Simulation summary

1. Pnma Sr2Ge(001) on P42/mbc SeO2(100): r2SCAN+rVV10 work of separation 4.14 J m⁻², minimum distance across the interface d_min 1.86 Å, interface dipole barrier -2.83 eV
2. P63/mmc thulium(0001)/R-3m PtCoO2(0001) interface, coincidence cell 4: r2SCAN+rVV10 work of separation 6.47 J m⁻², minimum distance across the interface d_min 2.44 Å, work function of Tm minus that of PtCoO2 -2.05 eV
3. I4/m Nb4N5(001)/C2/m HgCdO2(11-1) interface: r2SCAN+rVV10 (remark: this method failed a lab check: work of separation) work of separation 2.45 J m⁻²
4. Pm-3m Ti3InN(100)/I-4 trinickel phosphide (110) interface: r2SCAN+rVV10 work of separation 3.69 J m⁻², minimum distance across the interface d_min 1.98 Å, work function of Ti3InN minus that of Ni3P -1.17 eV
5. P-3m1 SrMg2Sb2(0001)/P212121 barium metasilicate (001) interface: r2SCAN+rVV10 work of separation 0.773 J m⁻², minimum distance across the interface d_min 1.99 Å, interface dipole barrier 1.84 eV
6. Ag(111) on MoN(10−11) (δ-MoN structure): r2SCAN+rVV10 work of separation 2.15 J m⁻², interfacial work of adhesion (bounded above by 2γ of the metal) 2.15 J m⁻², contact angle 43 degrees, interfacial distance 2.16 Å
7. palladium(111) coating on quartz-structured silica(0001): r2SCAN+rVV10 (remark: this method failed a lab check: a work of adhesion's change between two substrates) work of separation 0.410 J m⁻², interfacial work of adhesion (bounded above by 2γ of the metal) 0.414 J m⁻², contact angle 141 degrees
8. Pmc21 InGaN2(100) [wurtzite (11-20)]/R-3m sodium azide (11-20) interface: r2SCAN+rVV10 work of separation 0.71 J m⁻², minimum distance across the interface d_min 2.09 Å, interface dipole barrier 1.94 eV
9. Cmcm CaAg(111)/Fm-3m lead sulfide (100) interface: r2SCAN+rVV10 (remark: this method failed a lab check: work of separation) work of separation 1.15 J m⁻²
10. Fd-3m silicon(111)/Fd-3m germanium(111) interface: r2SCAN+rVV10 work of separation 3.20 J m⁻², closest atomic contact across the interface 2.40 Å, interface dipole potential step -0.35 eV
11. P6/mmm YCu5(0001) on Fm-3m Au(111): r2SCAN+rVV10 work of separation 3.28 J m⁻², minimum distance across the interface d_min 2.65 Å, work function of YCu5 minus that of Au -0.678 eV
12. R-3m arsenic(0001)/Fm-3m platinum(111) interface: r2SCAN+rVV10 work of separation 2.08 J m⁻², minimum distance across the interface d_min 2.37 Å, work function of As minus that of Pt -1.34 eV
13. C2/m Hf2Te(001) on P-3m1 Ge2Sb2Te5(0001): r2SCAN+rVV10 (remark: this method failed a lab check: work of separation) work of separation 0.64 J m⁻²
14. P63mc PbI2(0001) [4H polytype] on P-31m InSiTe3(0001): r2SCAN+rVV10 work of separation 0.178 J m⁻², minimum distance across the interface d_min 3.85 Å, interface dipole barrier -0.0173 eV
15. Fm-3m calcium oxide (100)/P21/c zirconia(11-1) interface: r2SCAN+rVV10 work of separation 1.01 J m⁻², minimum distance across the interface d_min 2.11 Å, interface dipole barrier -1.60 eV
16. Fm-3m Au(111) on F-43m BeS(110): r2SCAN+rVV10 (remark: this method failed a lab check: work of separation) work of separation 0.473 J m⁻²
17. Cmcm strontium pyrotantalate (010)/P-4m2 AlInAs2(001) [zincblende (100)] interface, coincidence cell 2: r2SCAN+rVV10 work of separation 0.707 J m⁻², minimum distance across the interface d_min 2.26 Å, interface dipole barrier -0.415 eV
18. I-43d Sc4C3(110)/R3m barium titanate (11-20) interface: r2SCAN+rVV10 work of separation 2.05 J m⁻², minimum distance across the interface d_min 1.99 Å, interface dipole barrier -1.14 eV
19. Fm-3m sodium iodide (110)/R-3c lanthanum aluminate (10-14) interface: r2SCAN+rVV10 work of separation 0.54 J m⁻², minimum distance across the interface d_min 2.21 Å, interface dipole barrier -0.33 eV
20. gold(111) coating on tetragonal zirconia-structured zirconia(101): r2SCAN+rVV10 (remark: this method failed a lab check: a work of adhesion's change between two substrates) work of separation 0.630 J m⁻², interfacial work of adhesion (bounded above by 2γ of the metal) 0.626 J m⁻²
21. F-43m zinc sulfide (110)/Ia-3 lutetium oxide (110) interface: r2SCAN+rVV10 work of separation 1.53 J m⁻², minimum distance across the interface d_min 1.94 Å, interface dipole barrier 2.66 eV
22. P-3m1 magnesium chloride (0001)/I-42d copper gallium sulfide (101) interface: r2SCAN+rVV10 work of separation 0.170 J m⁻², minimum distance across the interface d_min 3.37 Å, interface dipole barrier -0.0738 eV
23. Fm-3m silver(100)/P4/nmm zirconium silicon selenide (001) interface: r2SCAN+rVV10 work of separation 0.92 J m⁻², minimum distance across the interface d_min 2.64 Å, work function of Ag minus that of ZrSiSe -0.61 eV
24. Sb(0001) on Pb-ended PbTiO3(100) (tetragonal perovskite structure): r2SCAN+rVV10 (remark: this method failed a lab check: a work of adhesion's change between two substrates) work of separation 0.28 J m⁻², interfacial work of adhesion (bounded above by 2γ of the metal) 0.28 J m⁻², contact angle 94 degrees
25. P63/mmc zirconium(0001)/P4/nmm bismuth oxychloride (001) interface: r2SCAN+rVV10 (remark: this method failed a lab check: work of separation) work of separation 1.48 J m⁻²
26. I4/mmm molybdenum disilicide (001)/P-6m2 tantalum nitride (10-10) interface: r2SCAN+rVV10 work of separation 1.97 J m⁻², minimum distance across the interface d_min 1.86 Å, work function of MoSi2 minus that of TaN -0.83 eV
27. R-3m NaInS2(10-11)/R-3m yttrium oxyfluoride (0001) interface: r2SCAN+rVV10 work of separation 0.382 J m⁻², minimum distance across the interface d_min 2.23 Å, interface dipole barrier -0.337 eV
28. C2/c BiVO4(010) on I-42d CuBS2(101): r2SCAN+rVV10 work of separation 0.762 J m⁻², minimum distance across the interface d_min 1.96 Å, interface dipole barrier 0.113 eV
29. P-3m1 HfTe2(0001) on Cmc21 Cs2S3(110): r2SCAN+rVV10 (remark: this method failed a lab check: work of separation) work of separation 0.25 J m⁻²
30. Au(111) on LaInO3(100) (orthorhombic perovskite structure): r2SCAN+rVV10 (remark: this method failed a lab check: a work of adhesion's change between two substrates) work of separation 0.96 J m⁻², interfacial work of adhesion (bounded above by 2γ of the metal) 0.96 J m⁻², contact angle 102 degrees
31. Cr(110) on KCl(110) (rock salt structure): r2SCAN+rVV10 (remark: this method failed a lab check: a work of adhesion's change between two substrates) work of separation 0.60 J m⁻², interfacial work of adhesion (bounded above by 2γ of the metal) 0.60 J m⁻², contact angle 144 degrees
32. P21 HZO(001) [ferroelectric hafnia (100)]/Pnma dicalcium silicide (001) interface: r2SCAN+rVV10 work of separation 1.31 J m⁻², minimum distance across the interface d_min 2.30 Å, interface dipole barrier 1.15 eV